First-principles data

FeCo2 [P21/m] by PBEsol (remark: another spin order may be lower) -> M_tot per f.u. 2.63 μ_B
CoCu2Al4 [R-3m] by r2SCAN (remark: another spin order may be lower) -> net magnetic moment 1.00 μB/formula unit
In₂NaKPo₄ [#124] by r2SCAN+rVV10 -> total magnetization 0.00 μB per formula unit
Ti6Al2C [Fm-3m] by rev-vdW-DF2 -> magnetic moment 2.01 μB per formula unit
Nb₂SiO₇ [#22] by r2SCAN+rVV10 -> magnetic moment 0.00 μB/formula unit
SnCd₂Na₂As [#99] by r2SCAN -> total magnetic moment per formula unit 0.00 μB
12R-FeBaO₃ [#166] by r2SCAN+U -> total magnetic moment 2.5 μB per formula unit
CuYbRaS₃ [#63] by r2SCAN -> total spin moment 0.00 μB per formula unit
U4As3N4 [Amm2] by r2SCAN -> total spin moment per formula unit 5.99 μB
ZnPd₂Co [#99] by MVS (remark: another spin order may be lower) -> total spin moment 2.02 μB/formula unit
Cr₆HfP₄ [#187] by r2SCAN -> M_tot per f.u. 0.69 μ_B
NiZr₂Si₂ [#12] by r2SCAN -> magnetic moment 0.00 μB/formula unit
RbAs [P3121] by HSEsol -> total spin moment 0.00 μB/formula unit
TaW4CrN6 [P-6m2] by MGGAC (remark: another spin order may be lower) -> magnetic moment per formula unit 3.45 μB
PdNiFe₂B₄ [#6] by PBEsol -> total magnetic moment per formula unit 0.28 μB
Zr₁₅C₁₃O₄ [#164] by r2SCAN -> M_tot per f.u. 0.00 μ_B
spinel Cr₂CdSe₄ by MS2 -> M_tot per f.u. 6.00 μ_B
MoWO₆ [#2] by r2SCAN -> total magnetic moment per formula unit 0.00 μB
alpha-ZrNBr by optB86b-vdW -> total spin moment 0.00 μB/formula unit
TaBi₃O₇ [#2] by r2SCAN -> magnetic moment 0.00 μB per formula unit
FeVO4 [Cmcm] by r2SCAN0 (remark: not the ground state) -> total magnetic moment 5.00 μB/formula unit
MnTa₂B₂ [#127] by PBE -> net magnetic moment 0.00 μB/formula unit
Hf₄BN₂ [#12] by r2SCAN -> magnetic moment per formula unit 0.00 μB
L10 NiCo [#123] by BLYP -> total spin moment 2.27 μB per formula unit